Simulation summary

r2SCAN+SOC run on orthorhombic ordered In0.75Al0.25 (Cmmm, No. 65) finished: unit cell volume = 191.5 Å³, number of atoms in the cell = 8
SevenNet-l3i5 (machine-learned potential) run on monoclinic Lu2C2O7 (C2/m, No. 12) finished: unit cell volume = 231.9 Å³, number of formula units Z = 2